Calculated properties

According to DFT (r2SCAN), YSc$_{12}$In$_3$ (space group P4/mmm) has a NN Sc–Sc separation of 3.17 Å, a Sc–In nearest-neighbor distance of 3.20 Å and an Y–Sc nearest-neighbor distance of 3.25 Å.
According to r²SCAN+rVV10, C$_{32}$H$_{24}$Br$_4$N$_8$O$_{10}$Zn (space group P-1) has an O–H nearest-neighbor distance of 0.97 Å, a C–H nearest-neighbor distance of 1.08 Å, a C–O nearest-neighbor distance of 1.24 Å, a C–N nearest-neighbor distance of 1.30 Å, a NN C–C separation of 1.38 Å and a C–Br nearest-neighbor distance of 1.89 Å.
According to DFT (r2SCAN), TlGaSiF6 (space group P3m1) has a Si–F nearest-neighbor distance of 1.69 Å, a Ga–F nearest-neighbor distance of 2.54 Å and a Tl–F nearest-neighbor distance of 2.86 Å.
According to DFT (r2SCAN), CoSe$_2$ (space group C2/m) has a Co–Se nearest-neighbor distance of 2.33 Å.
According to r²SCAN+rVV10, YTe2S (space group Cmcm) has an Y–S nearest-neighbor distance of 2.69 Å and a NN Te–Te separation of 2.97 Å.
At the DFT (r2SCAN) level, V$_3$Ga$_2$Al (space group Cmmm) shows a NN V–V separation of 2.71 Å, a Ga–Al nearest-neighbor distance of 2.72 Å and a V–Al nearest-neighbor distance of 2.73 Å.
According to DFT (r2SCAN), Ni$_3$Cu (space group P6$_3$/mmc) has a NN Ni–Ni separation of 2.45 Å and a Ni–Cu nearest-neighbor distance of 2.47 Å.
According to DFT (r2SCAN), Sc$_3$Co (space group Immm) has a Sc–Co nearest-neighbor distance of 2.59 Å.